Computed values

We ran r2SCAN+U, scaled to measurement on Sr2Ca2NF5 [Immm, orthorhombic] and found that its r²SCAN+U emission energy E_em of Mn²⁺ is 1.65 eV.